{"compound": "CN2Ti6", "space_group": "No. 136", "system": "(100) facet, terminated by 3 Ti over CN2", "method": "r2SCAN", "direction-averaged surface stress (tensile positive) [N/m]": 4.1}
{"compound": "HfMgNY2", "space_group": "No. 123", "method": "r2SCAN", "theoretical band gap with SOC [eV]": 0.00}
{"compound": "AgO6WZn2", "space_group": "No. 1", "system": "calculated at 300 K", "method": "r2SCAN", "phonon frequency below which 50% of the heat is carried for a grain size of 100 nm [1/cm]": 56, "phonon frequency below which 90% of the heat is carried for a grain size of 100 nm [1/cm]": 205}
{"compound": "AsKPRbZn2", "space_group": "No. 156", "method": "r²SCAN+rVV10 shifted to the HSE06 gap", "refractive index in the long-wavelength limit": 2.69, "ε∞": 7.25, "RI at 589 nm": 3.11, "Δn(λ → ∞)": 0.726, "Δn(589 nm)": 1.088, "direct absorption onset at α = 1 μm⁻¹ [eV]": 1.33}
{"compound": "hexagonal GaN (11-20)/cubic FeS2 (100) interface", "method": "r²SCAN+rVV10 with HSE06 band edges", "VBO (GaN − FeS2) [eV]": -0.07, "CBO (GaN − FeS2) [eV]": 0.89}
{"compound": "tetragonal Ga2AsP (001) [zincblende (100)] with a cubic BeTe (100) overlayer, lattice match 4", "method": "r²SCAN+rVV10", "minimum film–substrate interatomic distance [Å]": 2.16}
{"compound": "FeRuScZr", "space_group": "No. 216", "method": "HSE06", "electronic DOS in a window of about ±0.2 eV centered on the Fermi energy [states/eV per atom]": 0.391, "mean magnitude of the group velocity on the Fermi surface [10⁵ m/s]": 7.098}
{"compound": "Ba6SrZr(BO3)6", "space_group": "R-3", "system": "La on Ba's site", "method": "r²SCAN with HSE06 band edges", "(1+/0) donor level above the valence band [eV]": 4.94, "(1+/0) donor level below the conduction band [eV]": 0.94}
{"compound": "PtSe2Te3Y6", "space_group": "No. 12", "method": "r²SCAN+rVV10", "product of resistivity and electron mean free path along the least favourable axis [×10⁻¹⁶ Ω m²]": 46.3, "spin polarization of the current [%]": -4}
{"compound": "K2BaCe3O8", "space_group": "R3m", "method": "r2SCAN", "energy offset between the first and second valence bands [eV]": 0.02}
{"compound": "BaCaPb", "space_group": "No. 62", "method": "r²SCAN + spin-orbit coupling", "remark": "The undoped crystal's own electrons and holes change the coefficient by 10 μV/K or more up to 10¹⁹ per cm³ at 600 K and up to 10²⁰ at 900 K, and the second set's often at heavier doping and lower temperature too. Those values, of which some even have their sign reversed, hang on the gap, and on giving electrons and holes the same relaxation time. r2SCAN usually makes a gap too narrow", "intrinsic σ/τ along c at 300 K [×10¹⁸ per Ω m s]": 0.0024, "intrinsic σ/τ along c at 600 K [×10¹⁸ per Ω m s]": 0.13, "intrinsic σ/τ along c at 900 K [×10¹⁸ per Ω m s]": 0.54}
{"compound": "C16S2Te", "space_group": "No. 2", "method": "r²SCAN+rVV10", "crystallographic density Dx [g cm⁻³]": 2.62, "decomposition energy (negative if stable) [meV atom⁻¹]": 29, "cohesive energy of the solid [eV/atom]": 6.92, "DOS at EF [per eV per atom]": 0.00}
{"compound": "As3CsHg2Mg2", "space_group": "No. 115", "method": "r²SCAN+rVV10 shifted to the HSE06 gap", "RI at 589 nm (polarization ⊥ c)": 3.49, "refractive index at 589 nm for light polarized along c": 3.72}
{"compound": "TiRu2", "space_group": "Fd-3m", "system": "on the lattice of TiCo2", "method": "HSE06", "lowest Γ-point phonon frequency excluding acoustic modes (imaginary reported as negative) [1/cm]": -158.1}
{"compound": "tetragonal TaO2 (100) with a tetragonal Ti3Ge (101) overlayer", "method": "r²SCAN+rVV10", "separation work [J/m^2]": 2.74, "shortest distance across the interface [Å]": 1.91, "ΔΦ (Ti3Ge relative to TaO2) [eV]": -0.84}
{"compound": "Mg3O11Ta6", "space_group": "No. 164", "system": "(0001) facet, terminated by half a layer of Mg over Mg and 3 O", "method": "r2SCAN", "direction-averaged surface stress (tensile positive) [N/m]": -1.3}
{"compound": "Bi2Cs4Mg", "space_group": "No. 14", "method": "HSE06 with spin-orbit coupling", "theoretical bandgap [eV]": 0.62}
{"compound": "O4SbV", "space_group": "No. 52", "method": "r2SCAN", "theoretical Eg (direct) [eV]": 1.77, "theoretical band gap with SOC [eV]": 1.61}
{"compound": "CaFeLiO3", "space_group": "No. 5", "method": "HSE06", "remark": "doubtful", "electron band mass [mₑ]": 2.30}
{"compound": "COS", "space_group": "No. 160", "method": "r²SCAN+rVV10 and r²SCAN", "dominant Raman mode frequency [1/cm]": 109, "percentage contribution of the strongest mode to the total integrated Raman intensity": 76, "scattering efficiency of the strongest Raman line [×10⁻⁹ per cm per sr]": 710, "total Raman scattering efficiency [×10⁻⁹ per cm per sr]": 930, "Tr(ε∞)/3": 2.53}
{"compound": "Ir2SeTe3Y6", "space_group": "No. 12", "method": "r²SCAN+rVV10", "450 nm reflectance [%]": 39, "550 nm reflectance [%]": 33, "633 nm reflectance [%]": 28, "650 nm reflectance [%]": 28}
{"compound": "Rb2PrHoO4", "space_group": "P2/m", "method": "r2SCAN", "electron DOS effective mass [mₑ]": 0.63, "electron effective density of states (Nc) at 300 K [per cm³]": 1.3e+19, "E_CB2 − E_CB1 [eV]": 0.23}
{"compound": "N8ScZr6", "space_group": "No. 225", "method": "r2SCAN", "net magnetization [μ_B/atom]": 0.00}
{"compound": "La2Rh4InSn3", "space_group": "P-4m2", "method": "r2SCAN", "shear modulus G [GPa]": 26.1, "elastic modulus [GPa]": 73.0, "Poisson ratio (ν)": 0.40, "crystallographic density Dx [g cm⁻³]": 8.82, "modulus of hydrostatic compression [GPa]": 117, "elastic anisotropy (universal index)": 0.10}